Calculated properties

crystal	symmetry	functional	remark	result
monoclinic AlAs2Ga2Sb	Cm	LDA	-	unit-cell volume (12 atoms) 288.6 Å³; volume per atom 24.05 Å³
Sr2MoCrO6	P4/mmm	PET-OMat-S (machine-learned potential)	not the ground state	unit-cell volume (10 atoms) 126.8 Å³
tetragonal Hf2NNbTi	P4/mmm	PBEsol	-	unit-cell volume (5 atoms) 80.51 Å³
orthorhombic HgLi2S2Se2Sn	Fmm2	PET-MAD-S 1.6 (machine-learned potential)	-	unit-cell volume (32 atoms) 786.2 Å³
hcp lanthanum metal	-	PET-OMat-S (machine-learned potential)	-	unit-cell volume 75.29 Å³; number of atoms in the cell 2
tetragonal AgMn3N	P-4m2	PET-OMat-S (machine-learned potential)	doubtful	unit-cell volume (5 atoms) 63.87 Å³
tetragonal Al2CoCu2	I4/mmm	r2SCAN	-	unit-cell volume 130.4 Å³; number of atoms in the cell 10
monoclinic AuCuFe2P2	P21/m	r²SCAN+rVV10	-	unit-cell volume 148.9 Å³; number of atoms in the cell 12; volume per atom 12.41 Å³
orthorhombic Al2B2Ga2Mn4Mo2Zn3	Cmmm	r2SCAN	-	unit-cell volume (30 atoms) 396.3 Å³
Y4SbTe7	P-4m2	r²SCAN+rVV10	-	unit-cell volume (Z = 1) 343.9 Å³
orthorhombic dicesium disulfide	Immm	r²SCAN+rVV10	-	unit-cell volume (8 atoms) 331.8 Å³
AuAgZn2	Fm-3m	PET-OMAD-S (machine-learned potential)	-	unit-cell volume (16 atoms) 242.5 Å³
monoclinic Be2F6Sn	C2	r²SCAN+rVV10	-	unit-cell volume 232.0 Å³; number of formula units Z 2
hexagonal AgCu6Ge	P-6m2	MACE-MPA-0 (machine-learned potential)	-	unit-cell volume 105.7 Å³; number of atoms in the cell 8
Cu4Rh2NiAl7	C2/m	HSE06	-	unit-cell volume (28 atoms) 363.3 Å³
orthorhombic BeO5Zn4	Cmc21	HSE06	-	unit-cell volume (Z = 4) 426.4 Å³